DFT results

orthorhombic K₂LiBaBr₅ (Cmc2₁, #36) by r2SCAN+rVV10 => cell volume V 1115 Å³, number of atoms in the cell 36
trigonal CaMg₂Bi₂ (P3̄m1, #164) by r2SCAN-L => unit cell volume 149.0 Å³, number of atoms in the cell 5
monoclinic ZrTiN₂O (Cc, #9) by DFT (PBE) => conventional cell volume (Z = 4) 235.8 Å³
rhombohedral GaInO₃ (R3̄, #148) by DFT (PBE) => cell volume V (hexagonal axes) 348.8 Å³, number of formula units Z 6, volume per atom 11.63 Å³
triclinic Rb₂SbCl₃F₂ (P1̄, #2) by r2SCAN+rVV10 => volume of the unit cell (Z = 3) 609.8 Å³
trigonal Li₂ZnS₂ (P3m1, #156) by r2SCAN+rVV10 => cell volume 81.30 Å³, number of atoms in the cell 5
tetragonal Sn₅Se₄Te (I4/mmm, #139) by TPSS => unit-cell volume (20 atoms) 571.4 Å³
tetragonal Co₂NiPd (P4/nmm, #129) by DFT (r2SCAN) => cell volume V 95.07 Å³, number of atoms in the cell 8, volume per atom 11.88 Å³